gamma-TiAl (P4/mmm)
functional: GGA-PBE
volume of the conventional unit cell (2 atoms): 32.46 Å³

Sn4C3Ge (#156)
functional: rVV10
volume of the conventional unit cell: 157.7 Å³
number of atoms in the cell: 8

NaV2O4 (#15)
functional: r2SCAN+U
volume of the conventional unit cell: 332.6 Å³
number of formula units Z: 4
volume per atom: 11.88 Å³

Mn6RuPdN2 (#123)
functional: SevenNet-l3i5 (machine-learned potential)
volume of the conventional unit cell: 117.5 Å³
number of atoms in the cell: 10
volume per atom: 11.75 Å³

NiPtAu2 (#187)
functional: GGA-PBE
volume of the conventional unit cell (4 atoms): 63.09 Å³

Mg4MoTeO10 (#38)
functional: r²SCAN
volume of the conventional unit cell: 383.8 Å³
number of atoms in the cell: 32
volume per atom: 12.00 Å³

PbMg4S3Se2 (#12)
functional: PET-OMat-S (machine-learned potential)
volume of the conventional unit cell: 421.5 Å³
number of atoms in the cell: 20

Hg3Zn2STe4 (#8)
functional: HSE
volume of the conventional unit cell: 612.5 Å³
number of atoms in the cell: 20